At the r²SCANh level, BaPd(TeO3)2 in C2/m, No. 12 shows a ΔHf of -1.5 eV/atom.
At the DFT (r2SCAN) level, SrY3In2 in Pmc21, No. 26 shows a Fermi-level DOS projected onto Sr 4d orbitals (per eV per Sr atom) of 0.21, a Fermi-level DOS projected onto Y 4d orbitals (per eV per Y atom) of 0.80, a Fermi-level DOS projected onto In 5s orbitals (per eV per In atom) of 0.008 and a Fermi-level DOS projected onto In 5p orbitals (per eV per In atom) of 0.15.
According to DFT (r2SCAN), NaAuGa3 in I4mm, No. 107 has a reflectivity for light of wavelength 450 nm of 55 %, a reflectivity for light of wavelength 550 nm of 67 %, a reflectivity for light of wavelength 633 nm of 71 % and a reflectivity for light of wavelength 650 nm of 72 %.
At the r²SCAN shifted to the HSE06 gap + spin-orbit coupling level, BiGaO3 in P4mm, No. 99 shows a long-wavelength refractive index of 2.32, a high-frequency dielectric constant of 5.37, a 589 nm refractive index of 2.42, a long-wavelength Δn of 0.189, a birefringence (λ = 589 nm) of 0.237 and a Vd of 16.
At the DFT (r2SCAN) level, Ru2Zn6Ge in C2/m, No. 12 shows a Fermi-level DOS projected onto Ru 4d orbitals (per eV per Ru atom) of 0.89, a Fermi-level DOS projected onto Zn 3d orbitals (per eV per Zn atom) of 0.010, a Fermi-level DOS projected onto Ge 4s orbitals (per eV per Ge atom) of 0.052 and a Fermi-level DOS projected onto Ge 4p orbitals (per eV per Ge atom) of 0.25.
According to DFT (r2SCAN), HfZn8 in I4/mmm has a Fermi-level density of states of 0.30 per eV per atom.
At the DFT (r2SCAN) level, ordered Si0.5Ge0.125Sn0.375 in Cm, No. 8 shows a lowest optical phonon frequency at Γ (imaginary shown as negative) of 62.86 1/cm.
According to r²SCAN+rVV10, Y5PdSb2 in Pnma, No. 62 has an Y 4d PDOS per atom integrated over occupied states of 2.1, an yttrium 4d band centre (filled states only, Fermi level at zero) of -2.01 eV, a Pd 4d PDOS per atom integrated over occupied states of 9.2, a palladium 4d band centre (filled states only, Fermi level at zero) of -3.77 eV, a Sb 5s PDOS per atom integrated over occupied states of 1.5 and an antimony 5s band centre (filled states only, Fermi level at zero) of -9.95 eV.